Simulation summary

ordered MgTe0.25Se0.75 (R3m) by r2SCAN+rVV10 → m*_DOS (electrons) 0.22 mₑ, effective density of states in the conduction band at 300 K 2.5e+18 per cm³, spacing of the two lowest CBs 1.16 eV, effective mass of a hole (m*h) 1.0 mₑ, hole DOS effective mass 2.6 mₑ, effective valence band density of states (300 K) 1e+20 per cm³
β-Ta2N(11-2-1) on orthorhombic BeSiN2(100) by r2SCAN+rVV10 → shortest interatomic distance across the interface 2.04 angstrom, interfacial dipole shift -0.303 eV